According to DFT-r2SCAN, Pt₅Ni₃Co₈ (P4/mmm, no. 123) has a cell volume per atom of 12.4 Å^3/atom. According to DFT-HSE06, InLaTeSe (Pm, no. 6) has a cell volume per atom of 29.0 Å^3/atom. According to r²SCAN+rVV10, Sn₄AgCs₃ (P4̄m2, no. 115) has a cell volume per atom of 43.5 Å^3/atom. According to PET-OMat-S (machine-learned potential), ZrBi₃AgNa₂S₈ (C2/m, no. 12) has a cell volume per atom of 24.8 Å^3/atom.